NbCoAs (Pnma), dilute V dopant / r2SCAN (remark: it replaces Nb) / enthalpy of dissolution per solute atom at saturation 0.14 eV / volume change of the host lattice -3.1 Å³ per solute atom / impurity magnetic moment 1.5 Bohr magnetons
Ta3TiVN5 (P3m1) / HSE06 / formation enthalpy -1.29 eV/atom
BaSi (Cmcm) / r²SCAN + SOC (remark: The undoped crystal's own electrons and holes change the coefficient by 10 μV/K or more up to 10²⁰ per cm³ at 300 K, up to 10²⁰ at 600 K and up to 10²¹ at 900 K, and the second set's often at heavier doping and lower temperature too. Those values, of which some even have their sign reversed, hang on the overlap, and on giving electrons and holes the same relaxation time. r2SCAN can close a real gap. HSE06 gives these bands no gap) / intrinsic σ/τ at room temperature 60 ×10¹⁸ per Ω m s / intrinsic σ/τ at 600 K 63 ×10¹⁸ per Ω m s / intrinsic σ/τ at 900 K 68 ×10¹⁸ per Ω m s
HfVPt6 (P4/mmm) / r2SCAN / interband imaginary permittivity ε″ at 3 eV 27 / interband imaginary permittivity ε″ at 5 eV 8.6
TlCaBiI$_6$ (P312) / r²SCAN+rVV10 / average volume per atom 44.3 Å^3/atom
GaGeTeSe glass (atomic ratio Ga:Ge:Te:Se = 18:35:26:21) / r²SCAN with HSE06's shift (remark: a learned potential made the glass; this method failed a lab check: Tauc gap, between like materials) / computed Tauc gap 0.668 eV
LaVSi (P4/nmm) / r2SCAN / worst-axis ρ$_{0λ}$ 51.1 ×10⁻¹⁶ Ω m²
BaZn$_2$Sn$_2$O$_7$ (I4/mmm) / HSE06 / computed minimum direct band gap 3.57 eV / computed E$_g$ (with SOC) 2.85 eV / computed minimum vertical band gap in the presence of SOC 3.54 eV
BaHgPdF$_6$ (C2) / r2SCAN / distance to the convex hull 29 meV atom⁻¹ / crystal binding energy relative to isolated atoms 3.71 eV/atom / density ρ 6.07 g/cc / formation energy E$_f$ calculated with spin–orbit coupling (SOC) -2.388 eV/atom
Ti3Ru (Pm-3n) / LDA / minimum optical phonon frequency ω$_{min}$ at the Γ point (imaginary modes negative) 88.48 cm⁻¹
RbV(SO$_4$)$_2$ (P$\bar{3}$) / r²SCAN+U shifted to the HSE06 gap / lowest photon energy with direct absorption coefficient α$_{dir}$ ≥ 1 μm⁻¹ 3.48 eV / computed offset of the absorption onset above the band gap 0.21 eV / lowest photon energy with direct absorption coefficient α$_{dir}$ ≥ 10 μm⁻¹ 5.06 eV / absorption coefficient at 589 nm from direct transitions 0.00 per μm / ideal solar cell efficiency for a 0.5 μm thick absorber with direct absorption only 0.9 %
CdSnBiSb (R3m) / r²SCAN+rVV10 / shear modulus G 9 GPa / elastic modulus 25 GPa